Calculated properties

According to G0W0@r²SCAN, rock-salt CoO (start: r²SCAN) has a r2SCAN+G0W0 band gap of 2.01 eV, a G0W0/r2SCAN lowest spin-allowed direct bandgap of 2.58 eV, an exchange splitting of the conduction band minimum from G0W0 on top of r2SCAN of 0.00 eV and a VBM spin splitting from G0W0 with an r2SCAN starting point of 0.00 eV.